Simulation summary

Formula & Symmetry & Theory & Interband part of Im ε(ω) at a photon energy of 3 eV & Interband part of Im ε(ω) at a photon energy of 5 eV \\
\hline
NdRu2Ge2 & I4/mmm & r2SCAN meta-GGA & 9.3 & 9.1 \\